HgAgCs$_{2}$F$_{6}$ (space group I4/mmm, No. 139)
functional: r2SCAN meta-GGA
hole effective mass in the ab plane: 1.7 m_e
effective hole mass along the crystallographic c axis: 3.0 m_e

SnHgBaS$_{4}$ (space group Pnn2, No. 34)
functional: r2SCAN+rVV10
hole effective mass along [100]: 1.2 m_e
effective hole mass along the crystallographic c axis: 2.0 m_e
b-axis hole mass m$_{h}$,b: 3.8 m_e

Al$_{2}$Ra$_{2}$O$_{5}$ (space group Ima2, No. 46)
functional: r2SCAN meta-GGA
effective hole mass along the crystallographic c axis: 2.5 m_e
b-axis hole mass m$_{h}$,b: 2.5 m_e
hole effective mass along [100]: 5.2 m_e

Bi$_{2}$Sn$_{2}$RbCs (space group P3m1, No. 156)
functional: r2SCAN+rVV10
hole effective mass in the ab plane: 0.27 m_e
effective hole mass along the crystallographic c axis: 0.12 m_e

CdNiTe$_{2}$O$_{6}$ (space group P1, No. 1)
functional: r2SCAN+U
hole mass along an axis tilted 21° from [110]: 1.3 m_e
hole mass along an axis tilted 15° from [101]: 1.7 m_e
hole mass along an axis tilted 28° from [011]: 3.4 m_e

NpSc$_{2}$Cs$_{2}$Te$_{6}$ (space group C2/m, No. 12)
functional: r2SCAN+rVV10
hole effective mass along [100]: 0.60 m_e
b-axis hole mass m$_{h}$,b: 0.83 m_e

MoKCl$_{5}$ (space group C2/c, No. 15)
functional: r2SCAN+U+rVV10
hole mass 5° off the ab-plane normal: 9.9 m_e
hole mass 5° off the a-axis: 19 m_e
b-axis hole mass m$_{h}$,b: 28 m_e

BiNa$_{6}$F$_{12}$ (space group P$\bar{1}$, No. 2)
functional: r2SCAN meta-GGA
hole mass along an axis tilted 6° from [10$\bar{1}$]: 39 m_e